| Crystal | Space group | Method | Remark | Result |
|---|---|---|---|---|
| KMn2Cl7 | Cmmm | r²SCAN | not the ground state | unit cell volume (Z = 2) 535.5 Å³ |
| La<sub>3</sub>AuIn<sub>3</sub> | #12 | r²SCAN | - | cell volume V 838.6 Å³; number of formula units Z 4 |
| Mo<sub>2</sub>RhNi<sub>5</sub> | #38 | GGA-PBEsol | - | conventional cell volume (16 atoms) 190.6 Å³; volume per atom 11.91 Å³ |
| WMoNbO9 | P4mm | GGA-PBEsol | - | unit cell volume (Z = 1) 170.7 Å³ |